Task: estimate the r2SCAN meta-GGA result for monoclinic Li₃BN₂ (P2₁/c) (T = 300 K).
Answer: lattice thermal conductivity 2.7 W/(m K), isotopically pure lattice thermal conductivity 2.8 W/(m K), lattice thermal conductivity in 100 nm grains 2.4 W/(m K), lattice thermal diffusivity 0.91 mm²/s, isochoric heat capacity 3.00 MJ/(m³ K) and heat capacity weighted anharmonic linewidth percent of frequency 4.8

Q: What does r2SCAN+SOC give for monoclinic PbZnSe₂ (Cm)?
A: The energy of formation is -0.58 eV per atom.

Q: What does r2SCAN meta-GGA give for La11Co4Ga9 (Cmmm)?
A: The field gradient Vzz (Co) is 8.78 ×10²¹ V/m², the field gradient's asymmetry (Co) is 0.66, the quadrupole coupling size (Co) is 89.2 MHz and the highest NQR line (Co) is 18.2 MHz.

Q: What does r2SCAN meta-GGA give for hexagonal La₄MnOSe₆ (P6₃mc) (T = 300 K)?
A: The frequency below which heat is carried (50%) is 38 cm-1 and the frequency below which heat is carried (90%) is 139 cm-1.

Task: estimate the HSE06 hybrid DFT result for Cd3Cu (P4/mmm).
Answer: calculated band gap 0.00 eV

Task: estimate the r2SCAN meta-GGA result for orthorhombic LaMn₄Si₂ (Cmmm).
Answer: shear modulus 65.6 GPa, Young's modulus 155 GPa, Poisson ratio 0.18, density 5.54 g/cm³, hydrostatic bulk modulus 81.4 GPa and universal anisotropy index 0.40

Q: What does r2SCAN meta-GGA give for the Ta(Mo)⁰ defect in a sheet of TaMoSe₄ (36-site supercell)?
A: The density of states within about 0.4 eV of the Fermi level is 0.444 states/eV per atom.

Task: estimate the HSE06 hybrid DFT result for the v(Zr) defect in triclinic Hf₇ZrO₁₆ (P1).
Answer: transition level above valence band (+1/0) 1.09 eV, transition level below conduction band (+1/0) 4.81 eV, transition level above valence band (0/-1) 1.74 eV, transition level below conduction band (0/-1) 4.17 eV, transition level above valence band (-1/-2) 1.77 eV and transition level below conduction band (-1/-2) 4.14 eV

Q: What does r2SCAN+SOC give for cubic MnNiRhIn (F4̄3m)?
A: The spin magnetisation is 1.00 T.

Q: What does r2SCAN meta-GGA give for MgRu2CoC (P4/mmm)?
A: The energy of formation is 0.04 eV per atom.

Q: What does r2SCAN+rVV10 give for amorphous La80Ti20 oxide (remark: a learned potential made the glass)?
A: The harmonic heat capacity (500 K) is 0.411 J/(g K) and the harmonic heat capacity (600 K) is 0.420 J/(g K).

Task: estimate the r2SCAN+SOC result for tetragonal SrMg₃SiN₄ (I4₁/a).
Answer: valence spin splitting 0.00 meV, valence spin splitting coefficient α 0.00 eV Å, conduction spin splitting 0.00 meV and conduction spin splitting coefficient α 0.00 eV Å

Task: estimate the r2SCAN meta-GGA result for tetragonal NiAuZn₆ (P4/mmm).
Answer: volume 13.7 Å³ per atom

Task: estimate the r2SCAN+D3(BJ) result for trigonal W₄Se₅Te₃ (P3m1) (+2% equibiaxial strain in (0001), other strain components zero).
Answer: calculated band gap 0.00 eV

Task: estimate the r2SCAN meta-GGA result for monoclinic MgGa₆Al₅ (C2/m).
Answer: resistivity times mean free path along worst axis 7.76 ×10⁻¹⁶ Ω m²

Q: What does r2SCAN+rVV10 give for monoclinic NH₄C₂HO₄ (P2₁/c)?
A: The bulk modulus is 25 GPa.